Computed values

Na₅AsS₄Br₂ [Amm2, #38] by r²SCAN+rVV10 -> total spin moment per formula unit 0.00 μB
Co2Pt6Ni [Fmmm] by r2SCAN -> total spin moment per formula unit 7.19 μB
eta-Hf3N2 [R-3m] by r2SCAN -> total spin moment per formula unit 0.00 μB
Pd₂IrCo₂ [P6̄m2, #187] by r2SCAN (remark: the magnetic order is undecided) -> total spin moment per formula unit 5.42 μB